Calculated properties

1. ordered SrSe0.75S0.25 (space group R-3m), nitrogen atom occupying a sulfur lattice site (NS): hybrid DFT (HSE06) (0/-) thermodynamic transition level above the valence band edge 1.54 eV, (0/-) thermodynamic transition level below the conduction band edge 1.55 eV
2. BaIn2La2O7 (space group P42/mnm), lanthanum antisite on the indium site (LaIn): r2SCAN with HSE06 band edges (+/0) thermodynamic transition level above the valence band edge 0.50 eV, (+/0) thermodynamic transition level below the conduction band edge 3.58 eV
3. Ca3WO6 (space group R-3), O vacancy, site 18f at 0.03 0.19 0.4: DD-RSH-CAM (remark: further charges may be stable) (2+/+) thermodynamic transition level above the valence band edge 4.53 eV, (2+/+) thermodynamic transition level below the conduction band edge 1.91 eV, (+/0) thermodynamic transition level above the valence band edge 5.20 eV, (+/0) thermodynamic transition level below the conduction band edge 1.25 eV
4. B5IO9Ra2 (space group Pnn2), iodine antisite on the oxygen site (IO), multiplicity 4, Wyckoff letter c, fractional position 0.06, 0.28, 0.42: r2SCAN with HSE06 band edges (+/0) thermodynamic transition level above the valence band edge 3.96 eV, (+/0) thermodynamic transition level below the conduction band edge 1.39 eV, (0/-) thermodynamic transition level above the valence band edge 4.61 eV, (0/-) thermodynamic transition level below the conduction band edge 0.74 eV
5. Ag2SeSnTe2 (space group Cmc21), fluorine atom occupying a tellurium lattice site (FTe): r2SCAN+rVV10 with HSE06 band edges (remark: further charges may be stable) (+/-) thermodynamic transition level above the valence band edge 0.32 eV, (+/-) thermodynamic transition level below the conduction band edge 0.22 eV
6. 2H-aluminum nitride, sulfur-nitrogen pair (S_N–N_i): DFT (r2SCAN) (+/0) thermodynamic transition level above the valence band edge 0.98 eV
7. ordered Hg0.5Cd0.5Te0.5Se0.5 (space group R3m), tellurium vacancy (VTe): hybrid DFT (HSE06) (remark: further charges may be stable) (2+/0) thermodynamic transition level above the valence band edge 0.38 eV, (2+/0) thermodynamic transition level below the conduction band edge 0.02 eV
8. amorphous Si42.86N57.14, interstitial gold (Au_i), site-averaged: hybrid DFT (HSE06) (remark: this method failed its lab check in oxides; a learned potential made the glass) (2+/+) thermodynamic transition level above the valence band edge 0.04 eV, (2+/+) thermodynamic transition level below the conduction band edge 4.17 eV, (+/0) thermodynamic transition level above the valence band edge 2.54 eV, (+/0) thermodynamic transition level below the conduction band edge 1.67 eV, (0/-) thermodynamic transition level above the valence band edge 2.10 eV, (0/-) thermodynamic transition level below the conduction band edge 2.11 eV
9. SrLaAsSe (space group R3m), N on Se's site: r2SCAN+rVV10 with HSE06 band edges (0/-) thermodynamic transition level above the valence band edge 0.03 eV, (0/-) thermodynamic transition level below the conduction band edge 1.33 eV
10. BiTaO4 (space group Pnna), Ta vacancy: hybrid DFT (HSE06) (2-/3-) thermodynamic transition level above the valence band edge 1.68 eV, (2-/3-) thermodynamic transition level below the conduction band edge 2.78 eV
11. Ba(OH)Br (barium hydroxybromide) (space group Pnma), fluorine atom occupying an oxygen lattice site (FO): r2SCAN with HSE06 band edges (+/-) thermodynamic transition level above the valence band edge 3.70 eV, (+/-) thermodynamic transition level below the conduction band edge 2.05 eV
12. ThCl4 (thorium tetrachloride) (space group I41/amd), native thorium interstitial (Th_i): hybrid DFT (HSE06) (remark: From another starting structure this defect rearranged the whole cell, so a lower form exists, its energies are upper limits, and its levels may be wrong) (+/0) thermodynamic transition level above the valence band edge 4.53 eV, (+/0) thermodynamic transition level below the conduction band edge 0.78 eV, (0/-) thermodynamic transition level above the valence band edge 4.56 eV, (0/-) thermodynamic transition level below the conduction band edge 0.76 eV, (-/2-) thermodynamic transition level above the valence band edge 5.28 eV, (-/2-) thermodynamic transition level below the conduction band edge 0.04 eV
13. Hf3ZrO8 (space group I-42m), O vacancy, site 8i at 0.25 0.25 0.35: r2SCAN with HSE06 band edges (remark: further charges may be stable) (2+/0) thermodynamic transition level above the valence band edge 4.56 eV, (2+/0) thermodynamic transition level below the conduction band edge 1.59 eV
14. orthorhombic silver thiogallate, native gallium interstitial (Ga_i): r2SCAN with HSE06 band edges (remark: further charges may be stable) (+/0) thermodynamic transition level above the valence band edge 2.35 eV, (+/0) thermodynamic transition level below the conduction band edge 0.03 eV
15. Se8Sn2Zr3 (space group C2/m), antimony atom occupying a tin lattice site (SbSn): r2SCAN+rVV10 with HSE06 band edges (+/0) thermodynamic transition level above the valence band edge 0.88 eV, (+/0) thermodynamic transition level below the conduction band edge 0.02 eV
16. Bi12O20Sn (space group I23), manganese atom occupying a tin lattice site (MnSn): hybrid DFT (HSE06) (2+/+) thermodynamic transition level above the valence band edge 0.46 eV, (2+/+) thermodynamic transition level below the conduction band edge 3.06 eV, (+/2-) thermodynamic transition level above the valence band edge 2.02 eV, (+/2-) thermodynamic transition level below the conduction band edge 1.50 eV
17. N3TaZn2 (space group Cmc21), nitrogen antisite on the zinc site (NZn): r2SCAN with HSE06 band edges (2-/3-) thermodynamic transition level above the valence band edge 3.35 eV, (2-/3-) thermodynamic transition level below the conduction band edge 0.14 eV
18. SiS2 (silicon disulfide) (space group P21/c), aluminum atom occupying a silicon lattice site (AlSi): DD-RSH-CAM (remark: further charges may be stable) (0/-) thermodynamic transition level above the valence band edge 1.18 eV, (0/-) thermodynamic transition level below the conduction band edge 3.77 eV
19. ordered BeSe0.5S0.5 (space group I-42d), fluorine atom occupying a sulfur lattice site (FS): hybrid DFT (HSE06) (+/0) thermodynamic transition level above the valence band edge 3.07 eV, (+/0) thermodynamic transition level below the conduction band edge 0.62 eV, (0/-) thermodynamic transition level above the valence band edge 3.20 eV, (0/-) thermodynamic transition level below the conduction band edge 0.49 eV
20. zinc-blende SiGe (space group F-43m), vacancy of Si next to a vacancy of Si, an ordered alloy: DFT (r2SCAN) (remark: v_Si–v_Si(+1) can rearrange into a lower defect; v_Si–v_Si(0) can rearrange into a lower defect; v_Si–v_Si can rearrange into a lower defect) (+/0) thermodynamic transition level above the valence band edge -0.02 eV
21. Bi2O9Si3 (space group P63/m), native bismuth interstitial (Bi_i): hybrid DFT (HSE06) (remark: further charges may be stable) (3+/2+) thermodynamic transition level above the valence band edge 2.58 eV, (3+/2+) thermodynamic transition level below the conduction band edge 2.51 eV, (2+/+) thermodynamic transition level above the valence band edge 3.11 eV, (2+/+) thermodynamic transition level below the conduction band edge 1.98 eV, (+/-) thermodynamic transition level above the valence band edge 3.69 eV, (+/-) thermodynamic transition level below the conduction band edge 1.40 eV
22. CuGa3As2Te2 (space group P-4m2), Cu vacancy: r2SCAN+rVV10 with HSE06 band edges (0/-) thermodynamic transition level above the valence band edge 0.04 eV, (0/-) thermodynamic transition level below the conduction band edge 0.90 eV
23. tetragonal perovskite strontium hafnate, native oxygen interstitial (O_i): hybrid DFT (HSE06) (remark: The perfect crystal gains by a distortion that a defect or a carrier set off in another calculation, so it is probably unstable at 0 K, and these numbers are for the undistorted form) (2+/+) thermodynamic transition level above the valence band edge 0.39 eV, (2+/+) thermodynamic transition level below the conduction band edge 5.34 eV, (+/0) thermodynamic transition level above the valence band edge 0.54 eV, (+/0) thermodynamic transition level below the conduction band edge 5.18 eV, (0/2-) thermodynamic transition level above the valence band edge 2.59 eV, (0/2-) thermodynamic transition level below the conduction band edge 3.13 eV
24. Hf3N2O3 (space group Cm), chlorine atom occupying an oxygen lattice site (ClO), site 2a: 0.81 0 0.32: hybrid DFT (HSE06) (+/0) thermodynamic transition level above the valence band edge 3.68 eV, (+/0) thermodynamic transition level below the conduction band edge 0.75 eV, (0/-) thermodynamic transition level above the valence band edge 3.87 eV, (0/-) thermodynamic transition level below the conduction band edge 0.56 eV